Simulation summary

Cu-Sn compound CuSn2 (space group Fm-3m)
functional: r²SCAN
λ_ep: 0.481
electronic MFP λ_e (T = 300 K): 11.62 nm